Calculated properties

An O vacancy defect (Va(O)) in triclinic CaBi6V4O20 (P-1) (2i site, fractional coordinates 0.06, 0.81, 0.42, growth regime where this defect forms most readily) was studied in r2SCAN with HSE06 band edges (remark: further charges may be stable), where its formation energy with Fermi level at valence band top (charge +2) equals -4.12 eV and its formation energy with Fermi level at valence band top (charge 0) equals 2.30 eV.
tetragonal CuO (P42/mmc) was studied in DFT-r2SCAN, where its compliances at 0 K (S11 + S12) equals 4.16 1/TPa, its compliances at 0 K (S13) equals -1.29 1/TPa and its compliances at 0 K (S33) equals 3.31 1/TPa.
Within DFT-r2SCAN, orthorhombic Pt2Al (Pnma) is found to have a bulk modulus of 225 GPa.
monoclinic TaTe3 (P21/m) was studied in r2SCAN+rVV10, where its resistivity times mean free path along worst axis equals 505 ×10⁻¹⁶ Ω m².